Calculated properties

| formula | space group | system | experimental value | theory | remark | electronic heat capacity coefficient γ [mJ/(mol K²)] |
|---|---|---|---|---|---|---|
| CoAlGe | I-4m2 | - | - | PBEsol+DMFT | - | 5.772 |
| TiZr2Al | I4/mmm | on the lattice of ScZr2Al | - | PBEsol+DMFT | - | 9.648 |
| Cr4ZnGa | P4/nmm | - | - | PBEsol+DMFT | not the ground state | 25.866 |
| Co2IrPd | P21/m | - | - | PBEsol+DMFT | - | 59.88 |
| ScNi2Ge3 | I4/mmm | - | - | PBEsol+DMFT | - | 8.040 |
| NiPdSi | P4/nmm | - | - | PBEsol+DMFT | - | 3.195 |
| ScNbMn2 | P4/mmm | - | - | PBEsol+DMFT | - | 64.52 |
| Ca2Ni3Au | R-3m | - | - | PBEsol+DMFT | - | 17.166 |
| iron monosilicide (FeSi) | Pm-3m | - | FeSi (cubic, P213): Sommerfeld coefficient = 5.1 mJ/(mol K²) (linear term below 0.1 K, from defect-induced carriers) | PBEsol+DMFT | - | 1.922 |
| TiMoGe2Si2 | F222 | - | - | PBEsol+DMFT | - | 5.742 |
| Co4CO | Fdd2 | on the lattice of Co4CN | - | PBEsol+DMFT | - | 42.480 |
| WRh | Pmma | - | - | PBEsol+DMFT | - | 3.486 |
| HfMo2Si6 | C222 | - | - | PBEsol+DMFT | - | 4.608 |
| chi-WCo3 | - | -3% biaxial strain in the (0001) plane, other dimensions held | - | PBEsol+DMFT | - | 16.936 |
| NiCuN | P4/nmm | at 12 GPa | - | PBEsol+DMFT | - | 4.203 |
| RuGe | P6/mmm | - | - | PBEsol+DMFT | - | 8.212 |
| Nb2GaB | P63/mmc | - | - | PBEsol+DMFT | - | 2.352 |
| CoNiV4Se8 | P-1 | - | - | PBEsol+DMFT | - | 62.16 |
| NbSi | Pm-3m | - | - | PBEsol+DMFT | - | 3.716 |
| Cr6Al2GaC3 | C2/m | - | - | PBEsol+DMFT | - | 58.90 |
| Rh2AuGe | P4/mmm | - | - | PBEsol+DMFT | - | 5.044 |
| TaMoS2Se2 | R3m | - | - | PBEsol+DMFT | - | 6.744 |
| Pt2NiGe | Fmmm | - | - | PBEsol+DMFT | - | 2.752 |
| RuNi8 | I4/mmm | - | - | PBEsol+DMFT | - | 83.178 |
| Co2Pt2PdNi | P4mm | - | - | PBEsol+DMFT | - | 108.84 |
| TiZr2N | Immm | - | - | PBEsol+DMFT | - | 7.964 |
| Co2NiAl | I-4m2 | - | - | PBEsol+DMFT | - | 65.32 |
| HfTaMn2 | Fm-3m | - | - | PBEsol+DMFT | - | 11.512 |
| Cr4IrRhSi2 | P-4m2 | - | - | PBEsol+DMFT | - | 44.752 |
| TaAuPtPd | I-4m2 | - | - | PBEsol+DMFT | - | 7.240 |
| GdCoGe3 | Pmn21 | - | - | PBEsol+DMFT | - | 2.695 |
| Nb2VSnSe8 | P3m1 | - | - | PBEsol+DMFT | - | 32.18 |